Simulation summary

compound; space group; method; cell volume V (Z = 2) [Å³]
Mo3Ni; Pm-3n, cubic; r2SCAN meta-GGA; 115.1